Computed values

With r2SCAN+rVV10, we obtain for TiZr3S5Se3 [P3m1] a cell volume (12 atoms) of 280.1 Å³.
Calculations on CsVN2 [Cmce] with r²SCAN yield a volume of the unit cell of 658.2 Å³ and a number of atoms in the cell of 32.
Calculations on C4H9PO4S [Pc] with r2SCAN+rVV10 yield a unit cell volume (Z = 2) of 400.9 Å³.
Calculations on Ca2CuAl2Si3 [P3m1] with PBEsol yield a unit-cell volume (Z = 1) of 161.8 Å³.
Calculations on NiFeHfO5 [P2_1/c] with r2SCAN+U yield a unit cell volume of 331.2 Å³ and a number of formula units Z of 4.
With r²SCAN, we obtain for Pd4Pt5Cu [P4/mmm] a conventional cell volume of 147.5 Å³, a number of formula units Z of 1 and a volume per atom of 14.75 Å³.
With LDA, we obtain for fcc calcium [Fm-3m] a cell volume of 152.7 Å³, a number of atoms in the cell of 4 and a volume per atom of 38.19 Å³.
Calculations on Sr2MgSbAs [Cmc2_1] with PBEsol yield a cell volume (Z = 4) of 611.9 Å³.
With PBEsol, we obtain for barium metal [P6_3/mmc] a unit cell volume (4 atoms) of 235.9 Å³.
With r2SCAN+rVV10, we obtain for As2S [Pmmn] a cell volume V (Z = 2) of 152.0 Å³.
Calculations on YSn2TaN4 [Pbca] with r2SCAN+rVV10 yield a cell volume V (Z = 8) of 1014 Å³ and a volume per atom of 15.85 Å³.
Calculations on rubidium niobate [P4mm] with PBEsol (remark: doubtful: the cells may differ in a second way, such as a distortion that only some of them made, so their differences needn't come from the stated change) yield a volume of the conventional unit cell (5 atoms) of 79.61 Å³.
Calculations on σ-Ta2Al [P4_2/mnm] with vdW-DF-cx yield a unit-cell volume of 502.8 Å³, a number of atoms in the cell of 30 and a volume per atom of 16.76 Å³.
Calculations on BaSrSn2N4 [I-4] with PET-MAD-S 1.6 (machine-learned potential) yield a unit-cell volume of 282.6 Å³ and a number of atoms in the cell of 16.
Calculations on tin(II) telluride [Cmc2_1] with r2SCAN+rVV10 yield a conventional cell volume (8 atoms) of 258.5 Å³ and a volume per atom of 32.32 Å³.
Calculations on ordered PbS0.5Te0.5 [P4/mmm] with PET-OMAD-S (machine-learned potential) yield a volume of the unit cell (4 atoms) of 119.9 Å³.
Calculations on Cu2NiSn [Fm-3m] with MS2 yield a unit cell volume (16 atoms) of 215.0 Å³ and a volume per atom of 13.44 Å³.
With PBEsol, we obtain for Lu3Y2GaN6 [P-6m2] a conventional cell volume of 182.8 Å³ and a number of formula units Z of 1.
Calculations on Ni3Zn2Al [Cmmm] with HSE06 yield a conventional cell volume of 141.5 Å³ and a number of formula units Z of 2.
With B3LYP, we obtain for Bi5GaGeSi5O21 [P1] a unit-cell volume (33 atoms) of 449.8 Å³ and a volume per atom of 13.63 Å³.
With r²SCAN, we obtain for Bi2CuSbO4(TeO3)2 [P-1] a unit cell volume (16 atoms) of 234.9 Å³ and a volume per atom of 14.68 Å³.
Calculations on Ag2InN2I [I-4m2] with PET-OMAD-S (machine-learned potential) yield a volume of the conventional unit cell (Z = 2) of 205.4 Å³.
With PBEsol, we obtain for HfMoTa2Si4 [Pmmm] a unit-cell volume (Z = 1) of 123.8 Å³.
With GFN1-xTB (tight binding), we obtain for WSSe [P-6m2] a cell volume V of 107.1 Å³ and a number of atoms in the cell of 6.
With r²SCAN, we obtain for TiGeO4 [P2_1/c] a cell volume V (Z = 2) of 118.9 Å³ and a volume per atom of 9.907 Å³.
Calculations on SrAuGa2Sn [Imm2] with r²SCAN yield a unit cell volume (Z = 2) of 231.6 Å³ and a volume per atom of 23.16 Å³.
With TPSS, we obtain for Ca4GeTe5 [I4] a cell volume V of 632.2 Å³, a number of formula units Z of 2 and a volume per atom of 31.61 Å³.
With r²SCAN, we obtain for PbTiO4 [P-421m] a volume of the conventional unit cell (12 atoms) of 145.6 Å³.
With PBEsol, we obtain for HfNb2O7 [Pa-3] a conventional cell volume of 778.6 Å³, a number of formula units Z of 4 and a volume per atom of 19.46 Å³.
With r2SCAN+rVV10, we obtain for LiSc2I6 [P-31m] a cell volume (Z = 2) of 622.4 Å³ and a volume per atom of 34.58 Å³.
Calculations on α-rubidium azide with r²SCAN yield a unit cell volume of 298.1 Å³, a number of atoms in the cell of 16 and a volume per atom of 18.63 Å³.
With BEEF-vdW, we obtain for Ru4SiGe [Pmn21] a volume of the unit cell (12 atoms) of 165.1 Å³.